At the DFT (r2SCAN) level, S3SeTl3V (space group R3m) shows a conventional cell volume (hexagonal axes) of 672.7 Å³ and a number of formula units Z of 3.
According to DFT-PBEsol, AgBaGe (space group P-6m2) has a cell volume (3 atoms) of 83.04 Å³.
At the r2SCAN+rVV10 level, C32H40Cl4N2Pd (space group P-1) shows a conventional cell volume (79 atoms) of 750.5 Å³.
At the r2SCAN+U level, Fe2GeO5 (space group Cmcm) shows a conventional cell volume of 354.6 Å³ and a number of formula units Z of 4.
According to DFT (r2SCAN), Al2SeTe (space group P4/mmm) has a volume of the conventional unit cell of 83.56 Å³ and a number of formula units Z of 1.
At the DFT (r2SCAN) level, Ni3Pd3BAs2 (space group P-62m) shows a unit-cell volume of 113.0 Å³ and a number of atoms in the cell of 9.
According to DFT (r2SCAN), Bi6Mg7Pr2 (space group P3m1) has a volume of the conventional unit cell (Z = 1) of 448.2 Å³.
According to mBEEF, VIrCo (space group P63/mmc) has a unit cell volume (Z = 2) of 72.16 Å³.
According to RPBE, Heusler Pd2SnTi has a cell volume V of 277.4 Å³ and a number of formula units Z of 4.
According to DFT (r2SCAN), Bi4Pt2Rh (space group C2/m) has a unit-cell volume of 339.4 Å³ and a number of atoms in the cell of 14.
At the r2SCAN+U level, CoRhCl6 (space group R3) shows a conventional cell volume (hexagonal axes) of 552.0 Å³ and a number of atoms in the cell of 24.
At the DFT-PBEsol level, Ga2GeSi5As2 (space group R-3m) shows a volume of the conventional unit cell (hexagonal axes) of 1283 Å³ and a number of formula units Z of 6.